Simulation summary

Q: What does r²SCAN give for GdNi2 (Fd-3m)?
A: The formation enthalpy is -0.3 eV/atom.

Task: estimate the r²SCAN result for SrCrN₃ (No. 63).
Answer: μ_Cr 1.12 Bohr magnetons